DFT results

Formula & Space group & Functional & Result \\
\hline
tetragonal GaRuSr & P4/nmm, #129 & MACE-MPA-0 (machine-learned potential) & unit cell volume 149.6 Å³; number of atoms in the cell 6 \\
W2GeSiO8 & Pmmm & GGA-PBE & unit cell volume 124.2 Å³; number of formula units Z 1 \\
β-tin Ge & I41/amd & HSE & unit cell volume (4 atoms) 74.40 Å³; volume per atom 18.60 Å³ \\
trigonal AsGa2Sb & P3m1, #156 & GGA-PBE & unit cell volume (4 atoms) 107.8 Å³ \\
tetragonal Ba2N2S2U & I4/mmm, #139 & r²SCAN & unit cell volume 311.5 Å³; number of atoms in the cell 14 \\
orthorhombic CaH2Pd2 & Imm2, #44 & r²SCAN & unit cell volume (Z = 2) 125.5 Å³; volume per atom 12.55 Å³ \\
Fe2Pt2CoNi2 & C2/m & GGA-PBEsol & unit cell volume 170.1 Å³; number of atoms in the cell 14 \\
hexagonal AsKLi2 & P63/mmc, #194 & r²SCAN & unit cell volume 192.0 Å³; number of atoms in the cell 8 \\
tetragonal Cl6NbRb2 & I4/mmm, #139 & r2SCAN+rVV10 & unit cell volume 493.7 Å³; number of atoms in the cell 18 \\
tetragonal GeS2Sn & P4/mmm, #123 & GGA-PBE & unit cell volume 91.62 Å³; number of atoms in the cell 4; volume per atom 22.91 Å³ \\
orthorhombic Ge2N4Sc2Se & Amm2, #38 & r2SCAN+rVV10 & unit cell volume (36 atoms) 533.5 Å³; volume per atom 14.82 Å³ \\
monoclinic Hf2Se4Te2Ti & C2/m, #12 & HSE06+D3(BJ) & unit cell volume (Z = 2) 437.6 Å³ \\
cubic IrTi & Pm-3m, #221 & SevenNet-0 (machine-learned potential) & unit cell volume 30.42 Å³; number of atoms in the cell 2; volume per atom 15.21 Å³ \\
MgTiFe4 & F-43m & EAM (force field) & unit cell volume 337.5 Å³; number of formula units Z 4 \\
tetragonal Ag5Mg4Zn & P4/mmm, #123 & GGA-PBEsol & unit cell volume 171.3 Å³; number of formula units Z 1 \\
alpha-CsCl & Pm-3m & r2SCAN-L & unit cell volume (Z = 1) 69.82 Å³ \\
tetragonal AlAs2B & P-4m2, #115 & GGA-PBEsol & unit cell volume 72.16 Å³; number of atoms in the cell 4; volume per atom 18.04 Å³ \\
tetragonal Ga2Se2Te & I41md, #109 & r2SCAN+rVV10 & unit cell volume 565.4 Å³; number of atoms in the cell 20 \\
cubic double perovskite CaO6Sr2W & - & GGA-PBEsol & unit cell volume 561.1 Å³; number of atoms in the cell 40 \\
orthorhombic GaNiO3 & Ibca, #73 & r2SCAN+U & unit cell volume (Z = 16) 778.4 Å³ \\
orthorhombic AsBi3Nb3Ta & Pmm2, #25 & HSE & unit cell volume 169.7 Å³; number of formula units Z 1 \\
Ti3NbSi8 & Cm & r²SCAN & unit cell volume 344.2 Å³; number of formula units Z 2 \\
orthorhombic P2Sc3 & Pnma, #62 & GGA-PBEsol & unit cell volume 367.6 Å³; number of formula units Z 4 \\
tetragonal Br5Fr2P & I4mm, #107 & BEEF-vdW & unit cell volume 715.8 Å³; number of formula units Z 2 \\